NbMoAuAl5 (No. 25)
functional: r2SCAN+D3(BJ)+SOC
cell volume (Z = 1): 122.4 Å³

Mg4BeSi10O25 (Cmme)
functional: r2SCAN
cell volume: 2250 Å³
number of formula units Z: 4
volume per atom: 14.06 Å³

RbZnP (No. 187)
functional: MACE-MPA-0+D3(BJ) (machine-learned potential)
cell volume (3 atoms): 78.09 Å³

Rh2CuAl2 (No. 156)
functional: PET-OMat-S (machine-learned potential)
cell volume (Z = 1): 76.15 Å³

LiSbS2 (No. 141)
functional: MACE-MPA-0 (machine-learned potential)
cell volume: 327.0 Å³
number of atoms in the cell: 16

GaYN2 (P3m1)
functional: r2SCAN
cell volume (4 atoms): 59.38 Å³

GaAl3AsSb3 (No. 156)
functional: r2SCAN
cell volume: 222.4 Å³
number of formula units Z: 1
volume per atom: 27.80 Å³

Ba2SrZr3O9 (No. 164)
functional: SevenNet-l3i5 (machine-learned potential)
cell volume (15 atoms): 228.0 Å³

Sr2GaNbO6 (No. 87)
functional: r2SCAN
cell volume: 245.2 Å³
number of atoms in the cell: 20
volume per atom: 12.26 Å³

MgTaPt2 (No. 25)
functional: r2SCAN
cell volume: 64.36 Å³
number of formula units Z: 1

TaV2N (No. 12)
functional: PBEsol
cell volume (Z = 2): 97.58 Å³
volume per atom: 12.20 Å³

Ba2HfPbO6 (P4/mmm)
functional: MACE-MPA-0 (machine-learned potential)
cell volume: 155.8 Å³
number of atoms in the cell: 10